Computed values

At the PBE level, Co4Fe3Si in Im-3m shows a density of 7.92 g/cm^3, a decomposition energy (negative if stable) of 20 meV/atom, a cohesive energy (E_coh) of 5.11 eV/atom and a total DOS at the Fermi energy of 0.70 per eV per atom.
According to r2SCAN+U, KPdCrF6 in Imma has a density of 3.73 g/cm^3 and a decomposition energy (negative if stable) of 30 meV/atom.
At the r2SCAN level, NiCsO2 in I-42d shows a density of 5.30 g/cm^3 and a cohesive energy (E_coh) of 3.99 eV/atom.
At the r2SCAN level, RaFe2S4 in I422 shows a density of 4.25 g/cm^3 and a cohesive energy (E_coh) of 4.38 eV/atom.
At the PBE level, NdMg3 in P63/mmc shows a density of 3.43 g/cm^3, a decomposition energy (negative if stable) of 21 meV/atom and a total DOS at the Fermi energy of 0.92 per eV per atom.
At the r2SCAN level, Hg2MgCa in Fm-3m shows a density of 8.27 g/cm^3, a decomposition energy (negative if stable) of -23 meV/atom, a cohesive energy (E_coh) of 1.64 eV/atom and a total DOS at the Fermi energy of 0.47 per eV per atom.
At the r2SCAN+D4 level, MoO3-II shows a density of 4.76 g/cm^3 and a decomposition energy (negative if stable) of 26 meV/atom. Experimentally, MoO3 (molybdite, Pnma) has a density of 4.71 g/cm³ (299 K, X-ray density).
At the r2SCAN+U level, Li2FeTeO6 in P1 shows a density of 4.75 g/cm^3.
At the r2SCAN+rVV10 level, SrMnSn in P4/nmm shows a density of 5.24 g/cm^3, a decomposition energy (negative if stable) of -7 meV/atom, a cohesive energy (E_coh) of 3.51 eV/atom and a total DOS at the Fermi energy of 0.00 per eV per atom.
At the r2SCAN level, Ni20Hf3Si6 in Fm-3m shows a density of 9.00 g/cm^3, a cohesive energy (E_coh) of 5.33 eV/atom and a total DOS at the Fermi energy of 0.237 per eV per atom.
At the r2SCAN+rVV10 level, Cu3K5Br9 in Cm shows a density of 3.68 g/cm^3, a decomposition energy (negative if stable) of 49 meV/atom and a cohesive energy (E_coh) of 3.07 eV/atom.
At the r2SCAN+rVV10 level, WAgCs2Cl6 in Fm-3m shows a density of 4.69 g/cm^3, a decomposition energy (negative if stable) of 69 meV/atom and a cohesive energy (E_coh) of 3.63 eV/atom.
At the r2SCAN level, SrMg5As4 in P-3m1 shows a density of 3.66 g/cm^3, a decomposition energy (negative if stable) of 21 meV/atom and a cohesive energy (E_coh) of 3.14 eV/atom.
At the r2SCAN level, Au2SrGe2 in I4/mmm shows a density of 9.70 g/cm^3, a cohesive energy (E_coh) of 3.79 eV/atom and a total DOS at the Fermi energy of 0.30 per eV per atom. As measured, it has a density of 9.89 g/cm³ (ThCr2Si2 type, X-ray density, X-ray diffraction).
At the PBE level, BeNiB in F-43m shows a density of 4.94 g/cm^3, a decomposition energy (negative if stable) of 212 meV/atom, a cohesive energy (E_coh) of 5.01 eV/atom and a total DOS at the Fermi energy of 0.46 per eV per atom.
At the vdW-DF3-opt2 level, BiAgSCl2 in Cmcm shows a density of 5.85 g/cm^3 and a decomposition energy (negative if stable) of -33 meV/atom.
According to PBEsol, Sr2MgCd2 in Immm has a density of 4.53 g/cm^3 and a total DOS at the Fermi energy of 0.68 per eV per atom.
At the vdW-DF3-opt2 level, CuEr2Cl7 in C2 shows a density of 3.81 g/cm^3.
At the r2SCAN level, IrAu4Zn5 in P4mm shows a density of 14.29 g/cm^3, a decomposition energy (negative if stable) of 21 meV/atom, a cohesive energy (E_coh) of 3.03 eV/atom and a total DOS at the Fermi energy of 0.23 per eV per atom.
At the r2SCAN level, PaYO4 in P4/mmm shows a density of 8.27 g/cm^3, a decomposition energy (negative if stable) of -155 meV/atom and a cohesive energy (E_coh) of 7.66 eV/atom.
At the r2SCAN level, Be2Ni2Ca in I4/mmm shows a density of 4.31 g/cm^3, a cohesive energy (E_coh) of 3.84 eV/atom and a total DOS at the Fermi energy of 0.386 per eV per atom.
At the r2SCAN level, BaPbSiO6Se in Cm shows a density of 5.66 g/cm^3, a decomposition energy (negative if stable) of 59 meV/atom and a cohesive energy (E_coh) of 5.07 eV/atom.
According to r2SCAN+rVV10, LuNaRb2Br6 in P21/c has a density of 4.43 g/cm^3, a decomposition energy (negative if stable) of -9 meV/atom and a cohesive energy (E_coh) of 3.66 eV/atom.
At the r2SCAN level, AgCuNa4As2 in C2/m shows a density of 3.96 g/cm^3 and a cohesive energy (E_coh) of 2.57 eV/atom.
At the r2SCAN+rVV10 level, MgTi2SnO6 in P-3 shows a density of 4.38 g/cm^3, a decomposition energy (negative if stable) of 21 meV/atom and a cohesive energy (E_coh) of 6.15 eV/atom.
According to r2SCAN+rVV10, LiWO3(OH)·H2O in P21 has a density of 4.88 g/cm^3, a decomposition energy (negative if stable) of 23 meV/atom and a cohesive energy (E_coh) of 4.91 eV/atom.
At the r2SCAN+rVV10 level, ThSrN2 in R-3m shows a density of 7.97 g/cm^3, a decomposition energy (negative if stable) of -184 meV/atom and a cohesive energy (E_coh) of 6.07 eV/atom.
According to r2SCAN, CsSbO2 in C2/c has a density of 4.94 g/cm^3 and a cohesive energy (E_coh) of 3.86 eV/atom.
According to r2SCAN, Tl2TeO4 in C2/c has a density of 8.08 g/cm^3, a decomposition energy (negative if stable) of -34 meV/atom and a cohesive energy (E_coh) of 3.55 eV/atom. In the lab, Tl2TeO4 (phase not stated) shows a density of 6.76 g/cm³ (291 K).
According to r2SCAN, CuRbF4 in P-62m has a density of 4.11 g/cm^3, a decomposition energy (negative if stable) of -21 meV/atom and a cohesive energy (E_coh) of 3.56 eV/atom.
At the r2SCAN level, TiNiP in Pnma shows a density of 6.19 g/cm^3, a decomposition energy (negative if stable) of -111 meV/atom, a cohesive energy (E_coh) of 5.37 eV/atom and a total DOS at the Fermi energy of 0.62 per eV per atom.
At the r2SCAN+U level, TiCoF8 in C2/m shows a density of 3.51 g/cm^3.